Calculations on trigonal Ta₅NbC₃ (tantalum niobium carbide) in P31m, trigonal with PBEsol+DMFT yield a Sommerfeld coefficient γ of 5.094 mJ/(mol K²).